DFT results

* Ti2VC2 (space group R-3m): PET-OMat-S (machine-learned potential) compression modulus 189 GPa
* Sn2W3O8 (space group R3m): HSEsol net magnetization 0.0 Bohr magnetons per atom
* Zr5As2Te4 (space group R-3m): r2SCAN+rVV10 compression modulus 60 GPa
* RbAmCl6 (space group C2/m): r2SCAN+rVV10 shifted to the HSE06 gap calculated E_onset − E_g 0.38 eV, absorption threshold for vertical transitions at α = 10 μm⁻¹ 2.09 eV, direct-transition absorption coefficient α(589 nm) 12 per μm, ideal solar cell efficiency η (thickness L = 0.5 μm, direct absorption) 21.1 %
* Zr4CuN2 (space group Cmcm): r²SCAN formation energy -1.2 eV per atom
* Ca2Pd5Au2In (space group P4/mbm): r²SCAN D(E_F) with spin-orbit interaction 0.33 per eV per atom
* Nb2MoO8 (space group Cmm2): r²SCAN calculated minimum direct band gap 2.082 eV
* RhPtZn (space group Cm): r²SCAN optical reflectivity R at 450 nm 61 %, optical reflectivity R at 550 nm 67 %, optical reflectivity R at 633 nm 69 %, optical reflectivity R at 650 nm 70 %
* (0001)-oriented Rh2AuSn4 surface (space group R-3m), outermost layer Sn, subsurface Rh: r²SCAN shift of the outer Sn atoms toward the vacuum, relative to the slab midplane -0.13 angstrom
* BaIrF6 (barium hexafluoroiridate(IV)) (space group R-3m): r2SCAN shifted to the HSE06 gap calculated E_onset − E_g 0.08 eV, absorption threshold for vertical transitions at α = 10 μm⁻¹ 2.34 eV, direct-transition absorption coefficient α(589 nm) 0.00 per μm, ideal solar cell efficiency η (thickness L = 0.5 μm, direct absorption) 6.3 %
* K3Na2RhF9 (space group C2/m): r2SCAN shifted to the HSE06 gap real part of the refractive index at 589 nm with the electric field 19° off the a axis 1.48, index of refraction at 3° to the b-axis for a wavelength of 589 nm 1.55, refractive index n for 589 nm light polarised at 20° to the c axis 1.63
* Ac2CuRuO6 (space group I4/m): r2SCAN+U ruthenium 4d occupation number per atom 5.8, band center ε_4d − E_F of occupied Ru states -4.38 eV, oxygen 2p occupation number per atom 4.8, band center ε_2p − E_F of occupied O states -4.32 eV